First-principles data

monolayer GaTe on TiTe2 by r2SCAN+rVV10 -> unrelaxed work of separation 0.228 J/m², spacing 3.77 Å, work function of the contact 5.021 eV, change of vacuum level on adding the sheet -0.203 eV
monolayer SnSe₂ in contact with Nb(110) by r2SCAN+rVV10 (remark: the sheet didn't stay whole) -> unrelaxed work of separation 6.09 J/m², spacing 1.88 Å, work function of the contact 4.62 eV, change of vacuum level on adding the sheet 1.03 eV
monolayer SnO on Td-MoTe2 by r2SCAN+rVV10 -> unrelaxed work of separation 0.206 J/m², spacing 3.735 Å, work function of the contact 4.649 eV, change of vacuum level on adding the sheet -0.051 eV
monolayer PdSe₂ in contact with Cr(110) by r2SCAN+rVV10 (remark: the sheet didn't stay whole) -> unrelaxed work of separation 5.04 J/m², spacing 1.92 Å, work function of the contact 5.12 eV, change of vacuum level on adding the sheet 0.163 eV
monolayer GeS in contact with VTe₂ by r2SCAN+rVV10 -> unrelaxed work of separation 0.318 J/m², spacing 3.373 Å, work function of the contact 4.805 eV, change of vacuum level on adding the sheet 0.045 eV
monolayer h-BN in contact with Au(110) by r2SCAN+rVV10 -> unrelaxed work of separation 0.448 J/m², spacing 3.028 Å, work function of the contact 5.025 eV, change of vacuum level on adding the sheet -0.866 eV
monolayer InSe in contact with Ni(100) by r2SCAN+rVV10 (remark: the sheet didn't stay whole) -> unrelaxed work of separation 1.836 J/m², spacing 1.985 Å, work function of the contact 5.044 eV, change of vacuum level on adding the sheet -0.477 eV
monolayer MoSSe (S side down) in contact with HfN(100) by r2SCAN+rVV10 -> unrelaxed work of separation 1.611 J/m², spacing 2.764 Å, work function of the contact 2.247 eV, change of vacuum level on adding the sheet 1.864 eV
monolayer MoSSe (S side down) in contact with NiTe₂ by r2SCAN+rVV10 -> unrelaxed work of separation 0.305 J/m², spacing 3.409 Å, work function of the contact 4.656 eV, change of vacuum level on adding the sheet -0.559 eV
monolayer Bi₂Se₃ in contact with HfN(100) by r2SCAN+rVV10 (remark: the sheet didn't stay whole) -> unrelaxed work of separation 2.394 J/m², spacing 2.719 Å, work function of the contact 2.272 eV, change of vacuum level on adding the sheet 2.319 eV
monolayer MoTe₂ in contact with Ti(0001) by r2SCAN+rVV10 -> unrelaxed work of separation 1.693 J/m², spacing 2.526 Å, work function of the contact 4.597 eV, change of vacuum level on adding the sheet -0.323 eV
monolayer α-In₂Se₃ (tetrahedral In down) in contact with TiTe₂ by r2SCAN+rVV10 -> unrelaxed work of separation 0.232 J/m², spacing 3.596 Å, work function of the contact 4.994 eV, change of vacuum level on adding the sheet 1.302 eV